r²SCAN with HSE06 band edges predicts that H$_\text{i}$ in AgHg$_2$AlS$_4$ [No. 121] (under the most favorable growth conditions for the defect) has a charge-state +1 formation energy (E$_F$ at the VB maximum) of -0.10 eV and a charge-state 0 formation energy (E$_F$ at the VB maximum) of 1.46 eV.
r²SCAN with HSE06 band edges predicts that Cl on O's site in La2Si2O7 [C2/m] (site 8j at 0.23 0.14 0.23, in the growth that favours it most) has a charge-state +1 formation energy (E$_F$ at the VB maximum) of -1.24 eV, a charge-state 0 formation energy (E$_F$ at the VB maximum) of 3.63 eV and a charge-state -1 formation energy (E$_F$ at the VB maximum) of 7.94 eV.
r²SCAN with HSE06 band edges predicts that P$_\text{Si}$ in forsterite (magnesium orthosilicate) [No. 62] (under the most favorable growth conditions for the defect) has a charge-state +1 formation energy (E$_F$ at the VB maximum) of -3.76 eV and a charge-state -1 formation energy (E$_F$ at the VB maximum) of 7.73 eV.
r²SCAN+rVV10 with HSE06 band edges predicts that Te$_\text{Mo}$ in ZnMoTeO$_6$ [No. 18] (under the most favorable growth conditions for the defect) has a charge-state +2 formation energy (E$_F$ at the VB maximum) of -0.51 eV, a charge-state 0 formation energy (E$_F$ at the VB maximum) of 1.32 eV, a charge-state -1 formation energy (E$_F$ at the VB maximum) of 4.21 eV and a charge-state -2 formation energy (E$_F$ at the VB maximum) of 6.61 eV.
r²SCAN with HSE06 band edges predicts that Er$_\text{Ga}$ in β-gallia (Wyckoff 4i, x = 0.34, y = 0, z = 0.19, growth conditions giving the defect its lowest formation energy) has a charge-state 0 formation energy (E$_F$ at the VB maximum) of 1.25 eV.
r²SCAN with HSE06 band edges predicts that Li$_\text{Sr}$ in Sr$_2$YAg$_5$S$_6$ [No. 12] (under the most favorable growth conditions for the defect) has a charge-state 0 formation energy (E$_F$ at the VB maximum) of 1.29 eV and a charge-state -1 formation energy (E$_F$ at the VB maximum) of 1.35 eV.
r²SCAN with HSE06 band edges predicts that N$_\text{O}$ in In$_3$PO$_4$ [No. 173] (growth environment in which the defect forms most readily, lattice site 2b (1/3, 2/3, 0.19)) has a charge-state 0 formation energy (E$_F$ at the VB maximum) of 1.18 eV and a charge-state -1 formation energy (E$_F$ at the VB maximum) of 1.21 eV.
r²SCAN with HSE06 band edges predicts that interstitial Zr in SrZrO3 [Pnma] (in the growth that favours it most) (remark: further charges may be stable) has a charge-state +4 formation energy (E$_F$ at the VB maximum) of -11.24 eV, a charge-state +3 formation energy (E$_F$ at the VB maximum) of -7.01 eV, a charge-state +2 formation energy (E$_F$ at the VB maximum) of -2.87 eV, a charge-state +1 formation energy (E$_F$ at the VB maximum) of 1.60 eV and a charge-state 0 formation energy (E$_F$ at the VB maximum) of 6.83 eV.
r²SCAN with HSE06 band edges predicts that O$_\text{i}$ in Mg$_3$(BO$_3$)$_2$ (magnesium orthoborate) [No. 58] (under the most favorable growth conditions for the defect) has a charge-state +1 formation energy (E$_F$ at the VB maximum) of 2.12 eV, a charge-state 0 formation energy (E$_F$ at the VB maximum) of 3.27 eV, a charge-state -1 formation energy (E$_F$ at the VB maximum) of 6.97 eV and a charge-state -2 formation energy (E$_F$ at the VB maximum) of 10.25 eV.
r²SCAN with HSE06 band edges predicts that V$_\text{Nd}$ in NdBi$_2$O$_4$Br [No. 123] (under the most favorable growth conditions for the defect) (remark: further charges may be stable) has a charge-state -3 formation energy (E$_F$ at the VB maximum) of 8.46 eV.
r²SCAN with HSE06 band edges gives interstitial Hf in Hf3SiO8 [I-42m] (in the growth that favours it most) (remark: further charges may be stable) a charge-state +4 formation energy (E$_F$ at the VB maximum) of -10.30 eV, a charge-state +3 formation energy (E$_F$ at the VB maximum) of -5.96 eV, a charge-state +2 formation energy (E$_F$ at the VB maximum) of -2.55 eV, a charge-state +1 formation energy (E$_F$ at the VB maximum) of 2.50 eV and a charge-state 0 formation energy (E$_F$ at the VB maximum) of 7.67 eV.
r²SCAN with HSE06 band edges gives Ba vacancy in BaDy2PdO5 [P4/mbm] (in the growth that favours it most) (remark: further charges may be stable) a charge-state -1 formation energy (E$_F$ at the VB maximum) of 3.72 eV and a charge-state -2 formation energy (E$_F$ at the VB maximum) of 4.57 eV.
r²SCAN with HSE06 band edges predicts that In$_\text{i}$ in In$_2$AlN$_3$ [No. 36] (in equilibrium with the competing phases the host would decompose into) (remark: further charges may be stable) has a charge-state +1 formation energy (E$_F$ at the VB maximum) of 4.57 eV.
r²SCAN with HSE06 band edges predicts that N$_\text{O}$ in Sr$_3$ZnPtO$_6$ [No. 167] (under the most favorable growth conditions for the defect) has a charge-state 0 formation energy (E$_F$ at the VB maximum) of 3.56 eV and a charge-state -1 formation energy (E$_F$ at the VB maximum) of 5.42 eV.
r²SCAN with HSE06 band edges gives As on Ga's site in Ga8SbAs7 [F-43m] (site 16e at 0.13 0.13 0.13, in the growth that favours it most) (remark: further charges may be stable) a charge-state +2 formation energy (E$_F$ at the VB maximum) of 1.30 eV, a charge-state +1 formation energy (E$_F$ at the VB maximum) of 1.49 eV and a charge-state 0 formation energy (E$_F$ at the VB maximum) of 2.05 eV.
r²SCAN with HSE06 band edges predicts that Si$_\text{B}$ in YB$_3$O$_6$ (yttrium metaborate) [No. 72] (8j position, fractional coordinates 0.12, 0.31, 0, at the defect's most favourable allowed chemical potentials) has a charge-state +1 formation energy (E$_F$ at the VB maximum) of -2.60 eV, a charge-state 0 formation energy (E$_F$ at the VB maximum) of 2.68 eV and a charge-state -1 formation energy (E$_F$ at the VB maximum) of 6.33 eV.